Simulation summary

BeB2S4 in Pc, (010) surface / r2SCAN / surface ionization energy 6.24 eV
MgZn₄S₃Te₂ in I4̄m2, No. 119, on the lattice of MgCd4S3Te2 / HSE06 / computed band gap 1.65 eV
Rb₂AuH in R3̄m, No. 166 / PBEsol / computed band gap 2.01 eV
talc (Mg₃Si₄O₁₀(OH)₂) in P1̄, No. 2, electrons / r2SCAN + spin-orbit coupling / maximum power factor divided by relaxation time at 300 K 2.9 ×10¹⁰ W/(m K² s) / maximum power factor divided by relaxation time at 600 K 8.2 ×10¹⁰ W/(m K² s) / maximum power factor divided by relaxation time at 900 K 15 ×10¹⁰ W/(m K² s)